Cu2B2Se3S (space group C2), holes; r²SCAN+SOC; Seebeck coefficient α for a doping density of 1e+18/cm³ at 300 K: 437 μV K⁻¹; Seebeck coefficient α for a doping density of 1e+19/cm³ at 300 K: 246 μV K⁻¹; Seebeck coefficient α for a doping density of 1e+20/cm³ at 300 K: 100 μV K⁻¹; Seebeck coefficient α for a doping density of 1e+21/cm³ at 300 K: 62 μV K⁻¹
BaCa6V4O17 (space group R-3m), holes; r²SCAN+SOC (remark: The holes are so heavy that they may hop rather than move in bands, which the calculation assumes); Seebeck coefficient α for a doping density of 1e+18/cm³ at 300 K: 767 μV K⁻¹; Seebeck coefficient α for a doping density of 1e+19/cm³ at 300 K: 568 μV K⁻¹; Seebeck coefficient α for a doping density of 1e+20/cm³ at 300 K: 369 μV K⁻¹; Seebeck coefficient α for a doping density of 1e+21/cm³ at 300 K: 164 μV K⁻¹
LiTcO4·3H2O (space group P63mc), electrons; HSE06+SOC (remark: The electrons are so heavy that they may hop rather than move in bands, which the calculation assumes); Seebeck coefficient α for a doping density of 1e+18/cm³ at 300 K: -890 μV K⁻¹; Seebeck coefficient α for a doping density of 1e+19/cm³ at 300 K: -691 μV K⁻¹; Seebeck coefficient α for a doping density of 1e+20/cm³ at 300 K: -493 μV K⁻¹; Seebeck coefficient α for a doping density of 1e+21/cm³ at 300 K: -293 μV K⁻¹
2H-carborundum (space group P6_3mc), electron carriers; HSE06+SOC; Seebeck coefficient α for a doping density of 1e+18/cm³ at 300 K: -418 μV K⁻¹; Seebeck coefficient α for a doping density of 1e+19/cm³ at 300 K: -226 μV K⁻¹; Seebeck coefficient α for a doping density of 1e+20/cm³ at 300 K: -75 μV K⁻¹
dithallium tritelluride (space group C2/c), electron carriers; r²SCAN+SOC (remark: The undoped crystal's own electrons and holes change the coefficient by 10 μV/K or more up to 10¹⁸ per cm³ at 600 K and up to 10¹⁹ at 900 K, and the second set's often at heavier doping and lower temperature too. Those values hang on the gap, and on giving electrons and holes the same relaxation time. r2SCAN usually makes a gap too narrow. HSE06 gives these bands a gap of 0.68 eV); Seebeck coefficient α for a doping density of 1e+18/cm³ at 300 K: -394 μV K⁻¹; Seebeck coefficient α for a doping density of 1e+19/cm³ at 300 K: -206 μV K⁻¹; Seebeck coefficient α for a doping density of 1e+20/cm³ at 300 K: -90 μV K⁻¹; Seebeck coefficient α for a doping density of 1e+21/cm³ at 300 K: -34 μV K⁻¹
Ag2SiSe3 (space group Cmc2_1), electron carriers; r²SCAN+SOC; Seebeck coefficient α for a doping density of 1e+18/cm³ at 300 K: -264 μV K⁻¹; Seebeck coefficient α for a doping density of 1e+19/cm³ at 300 K: -101 μV K⁻¹; Seebeck coefficient α for a doping density of 1e+20/cm³ at 300 K: -28 μV K⁻¹
sarcopside-type magnesium orthophosphate, holes; HSE06+SOC (remark: The holes are so heavy that they may hop rather than move in bands, which the calculation assumes); Seebeck coefficient α for a doping density of 1e+18/cm³ at 300 K: 794 μV K⁻¹; Seebeck coefficient α for a doping density of 1e+19/cm³ at 300 K: 596 μV K⁻¹; Seebeck coefficient α for a doping density of 1e+20/cm³ at 300 K: 398 μV K⁻¹; Seebeck coefficient α for a doping density of 1e+21/cm³ at 300 K: 200 μV K⁻¹
pyrochlore LHO, holes; r²SCAN+SOC; Seebeck coefficient α for a doping density of 1e+18/cm³ at 300 K: 568 μV K⁻¹; Seebeck coefficient α for a doping density of 1e+19/cm³ at 300 K: 372 μV K⁻¹; Seebeck coefficient α for a doping density of 1e+20/cm³ at 300 K: 195 μV K⁻¹; Seebeck coefficient α for a doping density of 1e+21/cm³ at 300 K: 112 μV K⁻¹
SrCaGeS4 (space group P2_1/m), holes; r²SCAN+SOC; Seebeck coefficient α for a doping density of 1e+18/cm³ at 300 K: 547 μV K⁻¹; Seebeck coefficient α for a doping density of 1e+19/cm³ at 300 K: 351 μV K⁻¹; Seebeck coefficient α for a doping density of 1e+20/cm³ at 300 K: 177 μV K⁻¹; Seebeck coefficient α for a doping density of 1e+21/cm³ at 300 K: 49 μV K⁻¹
YbClF (space group P4/nmm), electron carriers; HSE06+SOC; Seebeck coefficient α for a doping density of 1e+18/cm³ at 300 K: -412 μV K⁻¹; Seebeck coefficient α for a doping density of 1e+19/cm³ at 300 K: -221 μV K⁻¹; Seebeck coefficient α for a doping density of 1e+20/cm³ at 300 K: -73 μV K⁻¹
CaMg3O4 (space group Cmmm), holes; r²SCAN+SOC; Seebeck coefficient α for a doping density of 1e+18/cm³ at 300 K: 588 μV K⁻¹; Seebeck coefficient α for a doping density of 1e+19/cm³ at 300 K: 391 μV K⁻¹; Seebeck coefficient α for a doping density of 1e+20/cm³ at 300 K: 211 μV K⁻¹; Seebeck coefficient α for a doping density of 1e+21/cm³ at 300 K: 106 μV K⁻¹
BaAgBiTe3 (space group P2_1/m), holes; r²SCAN+SOC (remark: The undoped crystal's own electrons and holes change the coefficient by 10 μV/K or more up to 10¹⁸ per cm³ at 300 K, up to 10¹⁹ at 600 K and up to 10²⁰ at 900 K, and the second set's often at heavier doping and lower temperature too. Those values, of which some even have their sign reversed, hang on the gap, and on giving electrons and holes the same relaxation time. r2SCAN usually makes a gap too narrow. HSE06 gives these bands a gap of 0.54 eV); Seebeck coefficient α for a doping density of 1e+18/cm³ at 300 K: 518 μV K⁻¹; Seebeck coefficient α for a doping density of 1e+19/cm³ at 300 K: 371 μV K⁻¹; Seebeck coefficient α for a doping density of 1e+20/cm³ at 300 K: 177 μV K⁻¹